Simulation summary

formula  symmetry  functional  remark  result  measured
RuSr₃O₅  Pcca  r2SCAN meta-GGA  -  density ρ 5.60 g/cm^3; formation energy with respect to competing phases 12 meV/atom; E_coh 5.36 eV per atom; DOS(EF) 0.14 per eV per atom  -
CuPt₇  Fm3̄m  r2SCAN meta-GGA  -  density ρ 19.96 g/cm^3; formation energy with respect to competing phases -10 meV/atom; E_coh 5.54 eV per atom; DOS(EF) 1.16 per eV per atom  density = 19.958 g/cm³ (kitagohaite, Ca7Ge type, calculated from X-ray cell)
MgCuPd2  P4/mmm  r2SCAN meta-GGA  -  density ρ 8.776 g/cm^3; average distance from each atom to its closest neighbor 2.648 Å; lattice parameter a 4.194 Å; c-axis length 3.235 Å; mean Cu-site bond distance (CN = 12) 2.754 Å  -
ZnCu  P6̄m2  r²SCAN+rVV10  -  density ρ 8.69 g/cm^3; formation energy with respect to competing phases 35 meV/atom; E_coh 2.99 eV per atom; DOS(EF) 0.28 per eV per atom  ZnCu (zhanghengite, Pm-3m): density = 8.32 g/cm³ (calculated from X-ray cell)
A15 Cr₃Si  -  r2SCAN meta-GGA  -  density ρ 6.67 g/cm^3; formation energy with respect to competing phases -17 meV/atom; E_coh 3.94 eV per atom; DOS(EF) 0.58 per eV per atom  density = 6430 kg/m³ (A15)
V₂MgPbO₈  C2/m  r²SCAN+U  -  density ρ 4.84 g/cm^3; formation energy with respect to competing phases 28 meV/atom  -
CrSiTeO₈  C222₁  r²SCAN+rVV10  -  density ρ 3.36 g/cm^3; formation energy with respect to competing phases 55 meV/atom; E_coh 4.85 eV per atom  -
amorphous Sb13As6Ge6Se75  -  r²SCAN+rVV10  a learned potential made the glass  density ρ 4.592 g/cm^3; E-modulus 15.218 GPa; average coordination number Z 2.350; bond length (mean) 2.473 Å; formation energy E_f -0.061 eV per atom  -
PrHfF7  P21  r2SCAN meta-GGA  -  density ρ 4.96 g/cm^3; formation energy with respect to competing phases 27 meV/atom  -
Nb₆Sc₅MgO₂₄  P1̄  r2SCAN meta-GGA  -  density ρ 4.74 g/cm^3; formation energy with respect to competing phases 30 meV/atom; E_coh 6.80 eV per atom  -
TaSiAs  P4/nmm  r2SCAN meta-GGA  -  density ρ 10.10 g/cm^3; formation energy with respect to competing phases 207 meV/atom; E_coh 5.50 eV per atom; DOS(EF) 0.36 per eV per atom  -
Sc3O5  P-1  r2SCAN meta-GGA  -  density ρ 3.89 g/cm^3; formation energy with respect to competing phases 109 meV/atom; E_coh 6.80 eV per atom  -